Computed values

[r2SCAN meta-GGA] Sr2N2S in C2/c: net magnetic moment per formula unit = 0.00 μB
[r2SCAN meta-GGA] LaAuGa in I41md: net moment = 0.00 μB per formula unit
[r2SCAN meta-GGA] MnFe2Ge2 in Pmma: total spin moment per formula unit = 0.00 μB
[r2SCAN meta-GGA] Mg2ZnAl3 in P63/mmc: magnetic moment = 0.00 μB per formula unit
[WC] Ni2Cu3Al in Pm: total spin moment = 0.49 μB/formula unit
[PBE+U] MgGd2Si2 in P4/mbm: total spin moment = 0.00 μB per formula unit
[DFT (PBEsol)] VZr7N8 in P-3m1 (remark: another spin order may be lower): total spin moment = 1.89 μB/formula unit
[r2SCAN meta-GGA] HfFe6Si6 in P6/mmm (remark: not the ground state): net magnetic moment = 12.12 μB per formula unit
[LDA+U] FeNiTi2O6 in R3 (remark: another spin order may be lower): total magnetic moment = 6.0 μB/formula unit
[r2SCAN+U+rVV10] LiTi2Br8 in C2/m: net moment per formula unit = 1.00 μB
[r2SCAN meta-GGA] wurtzite-stannite Cu2HgSiSe4: net moment = 0.00 μB per formula unit
[HSEsol] RbTlIn2Te4 in I422: net moment = 0.00 μB per formula unit
[r2SCAN+D4] Cd2P2Se6 in R-3: magnetic moment = 0.00 μB per formula unit
[r2SCAN meta-GGA] LaCrGe3 in P63/mmc: total magnetic moment per formula unit = 0.00 μB
[r2SCAN meta-GGA] IrPt3Si2 in I-42d: net moment = 0.00 μB per formula unit
[r2SCAN+rVV10] Cs2KSb in Fm-3m: magnetic moment = 0.00 μB/formula unit